HSE gives Ba3Au2P4 (space group C2/m) a calculated band gap with SOC of 0.00 eV.